Calculated properties

Within r²SCAN, rhombohedral Li2Ni3Sb2 (space group R3m, No. 160) is found to have a volume of the unit cell (hexagonal axes) of 306.0 Å³ and a number of formula units Z of 3. Hf4WMn5 (space group P4/mmm) was studied in PET-OMat-S (machine-learned potential), where its unit-cell volume (10 atoms) equals 152.7 Å³. hcp Ta was studied in GGA-PBE, where its conventional cell volume equals 37.45 Å³ and its number of atoms in the cell equals 2. rhombohedral ordered Rb0.75K0.25InSbH (space group R3m, No. 160) was studied in HSE, where its unit-cell volume (hexagonal axes, 48 atoms) equals 1466 Å³ and its volume per atom equals 30.55 Å³. Within PBEsol+D3(BJ), monoclinic Cu2GeSe4Zn (space group C2, No. 5) is found to have a unit cell volume (Z = 2) of 343.1 Å³. Within r²SCAN, orthorhombic CaNb3O6 (space group Immm, No. 71) is found to have a volume of the unit cell (Z = 4) of 487.6 Å³. TiTa2C (space group Cmmm) was studied in SG4, where its cell volume equals 118.8 Å³, its number of atoms in the cell equals 8 and its volume per atom equals 14.85 Å³. monoclinic GeMgN5Sc3 (space group Pm, No. 6) was studied in r²SCAN, where its unit cell volume equals 924.8 Å³, its number of atoms in the cell equals 80 and its volume per atom equals 11.56 Å³. Within r2SCAN+U, orthorhombic Cr3O12Ti2 (space group Pbcn, No. 60) is found to have a cell volume V (68 atoms) of 1017 Å³. Within PET-OMAD-S (machine-learned potential), monoclinic ordered CuInS0.5Se1.5 (space group C2, No. 5) is found to have a cell volume of 371.2 Å³ and a number of atoms in the cell of 16. Within bond-order (force field), zinc-blende CdTe is found to have a cell volume V (Z = 4) of 272.7 Å³ and a volume per atom of 34.09 Å³. GaAl2As3 (space group P3m1) was studied in PBEsol+D3(BJ), where its unit cell volume equals 134.2 Å³, its number of formula units Z equals 1 and its volume per atom equals 22.37 Å³. orthorhombic PdTi5 (space group Cmmm, No. 65) was studied in HSE, where its unit cell volume equals 197.2 Å³ and its number of atoms in the cell equals 12. tetragonal TaW2 (space group I4/mmm, No. 139) was studied in GGA-PBE, where its volume of the conventional unit cell equals 99.73 Å³ and its number of formula units Z equals 2. Within r²SCAN, orthorhombic NW8 (space group Fmm2, No. 42) is found to have a cell volume (Z = 4) of 527.8 Å³. trigonal CdCl2 (space group P-3m1, No. 164) was studied in HSE06+D3, where its unit cell volume (3 atoms) equals 72.84 Å³.